Simulation summary

Formula  Functional  Shear modulus [GPa]  Young's modulus [GPa]  Poisson ratio  Density [g/cm³]  Hydrostatic bulk modulus [GPa]  Universal anisotropy index
alpha-Li2Te2O5  r²SCAN+rVV10  26.6  63.2  0.19  4.77  28.1  3.4